Computed values

crystal & symmetry & method & adsorption energy of F by HSE06+D4 [eV] \\
\hline
CaZrO₃ (0001) & R3̄ & the study of adsorption in HSE06+D4 (starting from r²SCAN's structures) & 1.58 \\